DFT results

Within rev-vdW-DF2, Ho2CCl2 (space group R-3m) (remark: 4f moments left out) is found to have a net magnetic moment of 0.00 μB/formula unit.
Within DFT (r2SCAN), Na3Be3GeAs2 (space group P-62m) is found to have a net magnetic moment of 0.00 μB/formula unit.
PbTeO4 (space group P21/c, monoclinic) was studied in DFT (r2SCAN), where its net magnetic moment equals 0.00 μB/formula unit.
Ag2GdSi2 (space group I4/mmm, tetragonal) was studied in WC, where its net magnetic moment equals 0.00 μB/formula unit.
VTi3O8 (space group Immm, orthorhombic) was studied in hybrid DFT (HSE06) (remark: another spin order may be lower), where its net magnetic moment equals 1.00 μB/formula unit.
Within DFT (r2SCAN), NiFeO5P (space group C2/c, monoclinic) is found to have a net magnetic moment of 0.00 μB/formula unit.
Pt2PaLu (space group P21/m, monoclinic) was studied in DFT (r2SCAN), where its net magnetic moment equals 0.00 μB/formula unit.
Within DFT-PBE, wurtzite LiBr (space group P63mc) is found to have a net magnetic moment of 0.00 μB/formula unit.
Ga2RuMn (space group P4/mmm, tetragonal) was studied in DFT-PBE (remark: other calculations of this phase find no net moment), where its net magnetic moment equals 2.56 μB/formula unit.
GaMgSe2Br (space group P63mc, hexagonal) was studied in r2SCAN+rVV10, where its net magnetic moment equals 0.00 μB/formula unit.
ordered inverse spinel Ga2MgO4 (space group P4122, tetragonal) was studied in DFT (r2SCAN), where its net magnetic moment equals 0.00 μB/formula unit.
Within r2SCAN+rVV10, Rb3SeS2 (space group P-62m, hexagonal) is found to have a net magnetic moment of 0.00 μB/formula unit.
Th2Ge (space group I4/mcm) was studied in r2SCAN+rVV10, where its net magnetic moment equals 0.00 μB/formula unit.
Within DFT-PBEsol, AgEuSF (space group P4/nmm, tetragonal) (remark: another spin order may be lower) is found to have a net magnetic moment of 6.94 μB/formula unit.
Pt8Fe2Ta (space group C2/m, monoclinic) was studied in DFT (r2SCAN), where its net magnetic moment equals 8.01 μB/formula unit.
Within DFT (r2SCAN), Co2FeSc (space group R-3m, rhombohedral) is found to have a net magnetic moment of 4.87 μB/formula unit.
Pt3Ni2Cr (space group Cmmm, orthorhombic) was studied in DFT (r2SCAN), where its net magnetic moment equals 1.53 μB/formula unit.
Ba2MnGaSe5 (space group Cmc21) was studied in r2SCAN+rVV10, where its net magnetic moment equals 4.00 μB/formula unit.
NbZrN2 (space group I41/amd, tetragonal) was studied in DFT (r2SCAN), where its net magnetic moment equals 0.00 μB/formula unit.
SnScSbO6 (space group P42nm, tetragonal) was studied in DFT (r2SCAN), where its net magnetic moment equals 0.00 μB/formula unit.
CuAs2O4 (space group P42/mbc, tetragonal) was studied in AM05 (remark: in its own antiferromagnetic order), where its net magnetic moment equals 0.00 μB/formula unit.
Ag3Ni2 (space group R-3m, rhombohedral) was studied in HSE12s (remark: doubtful: the run may have ended in a false, metastable or unconverged electronic or spin state; another spin order may be lower), where its net magnetic moment equals 2.52 μB/formula unit.
AlGdH6 (space group R-3m, rhombohedral) was studied in DFT-PBEsol (remark: other calculations of this phase find no net moment), where its net magnetic moment equals 7.00 μB/formula unit.
CdPt6Fe (space group P4/mmm, tetragonal) was studied in r2SCAN+SOC (remark: another spin order may be lower), where its net magnetic moment equals 4.50 μB/formula unit.
Within DFT (r2SCAN), AlCoB (space group Cmcm, orthorhombic) is found to have a net magnetic moment of 0.00 μB/formula unit.
PbSc3H (space group Pm-3m, cubic) was studied in r2SCAN+rVV10, where its net magnetic moment equals 3.36 μB/formula unit.
Within DFT-PBEsol, AgNi3Co4 (space group P2/m, monoclinic) (remark: another spin order may be lower) is found to have a net magnetic moment of 8.53 μB/formula unit.
Within DFT (r2SCAN), SnCo2Zr2 (space group P4/mbm, tetragonal) is found to have a net magnetic moment of 0.00 μB/formula unit.
SnPtTh (space group F-43m, cubic) was studied in DFT (r2SCAN), where its net magnetic moment equals 0.00 μB/formula unit.
CuK5As2 (space group P63/mmc, hexagonal) was studied in r2SCAN+rVV10, where its net magnetic moment equals 0.00 μB/formula unit.
Within DFT-PBE, U5Ge3 (space group P63/mcm) is found to have a net magnetic moment of 3.89 μB/formula unit.
Within DFT-PBEsol, CeAuSbBi (space group Pmm2, orthorhombic) (remark: another spin order may be lower) is found to have a net magnetic moment of 0.56 μB/formula unit.